Computed values

Task: estimate the GGA-PBE result for H-form phosphorus pentoxide.
Answer: unit cell volume (hexagonal axes) 1631 Å³ and number of formula units Z 6

Q: What does SCAN give for lithium arsenide [P6_3/mmc, No. 194]?
A: The unit cell volume (8 atoms) is 126.8 Å³ and the volume per atom is 15.85 Å³.

Q: What does r²SCAN+U give for Mn2CrOsO6 (manganese chromium osmium oxide) [R3, No. 146]?
A: The unit cell volume (hexagonal axes, Z = 3) is 318.9 Å³.

Q: What does MACE-MPA-0 (machine-learned potential) give for Hf2Zr2CoRuSi4 [Cm]?
A: The unit cell volume (20 atoms) is 324.9 Å³.

Task: estimate the GGA-PBEsol result for WInO4 (tungsten indium oxide) [P-3m1, No. 164].
Answer: unit cell volume 218.1 Å³, number of atoms in the cell 12 and volume per atom 18.18 Å³

Q: What does GGA-PBEsol give for cubic cesium germanium iodide [Pm-3m, No. 221]?
A: The unit cell volume is 202.5 Å³, the number of atoms in the cell is 5 and the volume per atom is 40.50 Å³.

Task: estimate the PET-OMAD-S+D3(BJ) (machine-learned potential) result for YAgHfS4 (yttrium silver hafnium sulfide) [Imma, No. 74].
Answer: unit cell volume (28 atoms) 610.1 Å³

Task: estimate the LDA result for half-Heusler LiMgP [F-43m, No. 216].
Answer: unit cell volume (Z = 4) 206.6 Å³ and volume per atom 17.22 Å³

Q: What does r²SCAN+rVV10 give for Ga2SiTe [I-42d, No. 122]?
A: The unit cell volume is 407.8 Å³ and the number of atoms in the cell is 16.

Q: What does r²SCAN+rVV10 give for Zn3S2F2 [C2/c]?
A: The unit cell volume is 455.0 Å³ and the number of atoms in the cell is 28.

Q: What does r²SCAN give for YTiSi (yttrium titanium silicide) [P4/nmm, No. 129]?
A: The unit cell volume (6 atoms) is 124.1 Å³.

Q: What does BLYP give for Hf2NbB6 (hafnium niobium boride) [P6/mmm, No. 191]?
A: The unit cell volume is 90.55 Å³ and the number of atoms in the cell is 9.

Q: What does GGA-PBEsol give for Pr2NiTiO6 (praseodymium nickel titanium oxide) [Fm-3m, No. 225]?
A: The unit cell volume is 447.4 Å³ and the number of formula units Z is 4.

Task: estimate the r²SCAN result for the Ta-Ni-Tl compound TaNi6Tl [P4/mmm, No. 123].
Answer: unit cell volume (Z = 1) 100.2 Å³

Q: What does r²SCAN give for cubic yttrium hydride oxide [F-43m, No. 216]?
A: The unit cell volume (Z = 4) is 147.0 Å³ and the volume per atom is 12.25 Å³.

Q: What does GGA-PBEsol give for La2FeGaO6 [P4/mmm]?
A: The unit cell volume (10 atoms) is 112.5 Å³.

Q: What does r²SCAN give for Sc3Ru2Cu [Cmmm]?
A: The unit cell volume (Z = 2) is 197.5 Å³.

Task: estimate the revTPSS result for Mg3CaO4 [Cmmm].
Answer: unit cell volume (16 atoms) 170.4 Å³

Q: What does MACE-MPA-0 (machine-learned potential) give for HfZr2CrN4 [C2]?
A: The unit cell volume is 361.7 Å³, the number of atoms in the cell is 32 and the volume per atom is 11.30 Å³.

Q: What does r²SCAN give for InTi2Se4 (indium titanium selenide) [Fd-3m, No. 227]?
A: The unit cell volume is 1347 Å³ and the number of formula units Z is 8.

Q: What does GGA-PBEsol give for MnAlSi (manganese aluminum silicide) [P4/nmm, No. 129]?
A: The unit cell volume (6 atoms) is 81.89 Å³.

Task: estimate the r²SCAN result for Au4InSi (gold indium silicide) [P-1, No. 2].
Answer: unit cell volume 235.4 Å³, number of atoms in the cell 12 and volume per atom 19.62 Å³

Task: estimate the LDA result for KNa2AsO4 [I-42m, No. 121].
Answer: unit cell volume 225.8 Å³ and number of formula units Z 2

Task: estimate the r²SCAN+U result for Cd2CoO4 (cadmium cobalt oxide) [Imma, No. 74].
Answer: unit cell volume (Z = 4) 345.5 Å³

Task: estimate the GGA-PBEsol result for Fe5Ga3 [Cmmm].
Answer: unit cell volume 184.7 Å³, number of formula units Z 2 and volume per atom 11.54 Å³

Task: estimate the MACE-MPA-0 (machine-learned potential) result for ordered Sc0.5Al0.5N [R-3m, No. 166].
Answer: unit cell volume (hexagonal axes, 12 atoms) 119.8 Å³

Task: estimate the r²SCAN+rVV10 result for KInO2 (potassium indium oxide) [R-3m, No. 166].
Answer: unit cell volume (hexagonal axes, Z = 3) 171.6 Å³ and volume per atom 14.30 Å³

Q: What does r²SCAN give for Ga3BN3P [P3m1, No. 156]?
A: The unit cell volume (8 atoms) is 92.99 Å³.

Task: estimate the BEEF-vdW result for the Ni-Pt-Fe compound NiPt5Fe2 [I4/mmm, No. 139].
Answer: unit cell volume (Z = 2) 234.2 Å³

Task: estimate the GGA-PBEsol result for the Ta-Cu-Au compound TaCu5Au4 [C2/m, No. 12].
Answer: unit cell volume (Z = 2) 288.4 Å³ and volume per atom 14.42 Å³

Q: What does r²SCAN+rVV10 give for Mg5P2Te2 [Pbam]?
A: The unit cell volume (Z = 2) is 449.1 Å³ and the volume per atom is 24.95 Å³.

Task: estimate the rev-vdW-DF2 result for Si4C3Ge [P3m1, No. 156].
Answer: unit cell volume 106.7 Å³ and number of formula units Z 1